Simulation summary

| compound | symmetry | functional | result |
|---|---|---|---|
| MgIrAgAl | F-43m, cubic | PBEsol | cell volume V 240.5 Å³; number of formula units Z 4; volume per atom 15.03 Å³ |
| Be2TeSe | P-4m2, tetragonal | vdW-DF-cx | volume of the conventional unit cell 79.04 Å³; number of formula units Z 1; volume per atom 19.76 Å³ |